crystal & symmetry & case & functional & highest power factor over relaxation time (300 K) [×10¹⁰ W/(m K² s)] & highest power factor over relaxation time (600 K) [×10¹⁰ W/(m K² s)] & highest power factor over relaxation time (900 K) [×10¹⁰ W/(m K² s)] \\
\hline
Ba2MgH6 & P-3m1 & negative charge carriers (e⁻) & HSE06+SOC & 21 & 62 & 100 \\